In$_{3}$Au$_{4}$Sr$_{2}$Ge [P$\bar{4}$m2, No. 115]; DFT-r2SCAN; unit cell volume (Z = 1): 243.4 Å³
ZnCu$_{2}$Sr$_{2}$O$_{2}$Se$_{2}$ [I4/mmm, No. 139]; r2SCAN+rVV10; cell volume (18 atoms): 297.7 Å³; volume per atom: 16.54 Å³
TaNbCo2Al4 [P-4m2]; DFT-PBEsol; conventional cell volume: 114.9 Å³; number of formula units Z: 1; volume per atom: 14.36 Å³
ordered Ta$_{0.5}$Nb$_{0.5}$ [Cmmm, No. 65]; DFT-PBEsol; unit-cell volume: 70.39 Å³; number of atoms in the cell: 4